Calculated properties

Calculations on Lu2O7TaY in Cmcm (on the lattice of LaLu2TaO7) with GGA-PBEsol (remark: doubtful) yield a conduction-band effective mass of 1.12 m0. Calculations on BiCl6LiNa2 in R3 with r2SCAN+rVV10 yield a conduction-band effective mass of 2.60 m0. With r²SCAN, we obtain for I2O6Ra in C2/c a conduction-band effective mass of 1.10 m0. Calculations on Cl4K2Zn in Pnma with r2SCAN+rVV10 yield a conduction-band effective mass of 0.46 m0. Calculations on AlAsIn3P3 in Cm (+2.4% biaxial strain in the (010) plane) with r²SCAN yield a conduction-band effective mass of 0.09 m0. With r²SCAN, we obtain for LiNaO3Sn in C2/m a conduction-band effective mass of 0.40 m0. With vdW-DF-cx, we obtain for O4SiZn2 in P-3m1 a conduction-band effective mass of 0.32 m0. With r2SCAN+rVV10, we obtain for PdRb2Sb2 in Cmcm a conduction-band effective mass of 0.67 m0. With r²SCAN, we obtain for AtKO6Sr2 in R-3 a conduction-band effective mass of 0.86 m0. Calculations on MgO7P2V in P21/c with r2SCAN+U yield a conduction-band effective mass of 0.52 m0. Calculations on Al2As4In3P in R3m with HSE yield a conduction-band effective mass of 0.08 m0. Calculations on Fr2LiEuCl6 in Fm-3m with r2SCAN+rVV10 yield a conduction-band effective mass of 5.50 m0. Calculations on HgCd2S3 in Cmc21 with r2SCAN+rVV10 yield a conduction-band effective mass of 0.13 m0. Calculations on GdKO6RaW in F-43m with r²SCAN yield a conduction-band effective mass of 0.61 m0. With TASK, we obtain for AcBaGaO4 in I4mm a conduction-band effective mass of 0.54 m0. With r²SCAN, we obtain for CaNb2O8Sn in I-4m2 a conduction-band effective mass of 0.93 m0. Calculations on Br7Ta3 in Cmce with r2SCAN+rVV10 yield a conduction-band effective mass of 7.40 m0. Calculations on F6LiNiTl in P42nm with r2SCAN+U yield a conduction-band effective mass of 0.68 m0. With r2SCAN+rVV10, we obtain for AcCeRb2S4 in P2/m a conduction-band effective mass of 13.00 m0. Calculations on CdCrF6Tl in Imma with r2SCAN+U yield a conduction-band effective mass of 2.30 m0. Calculations on As2Sr2Zn in Ibam with r2SCAN+rVV10 yield a conduction-band effective mass of 0.63 m0. With r²SCAN, we obtain for GaKMo2O8 in C2/c a conduction-band effective mass of 3.50 m0. Calculations on Mg3Ni3O8Pt in R-3m with r2SCAN+U yield a conduction-band effective mass of 0.90 m0. Calculations on K3Tl3CaBr8 in R-3m with r2SCAN+rVV10 yield a conduction-band effective mass of 0.52 m0.